Formula & Space group & Functional & Remark & Second-order NLO tensor element d14 [pm/V] & Second-order NLO tensor element d31 [pm/V] \\
\hline
AlCuGeTe4 & #82 & r²SCAN & signs depend on the cell's orientation & -256 & -80.7 \\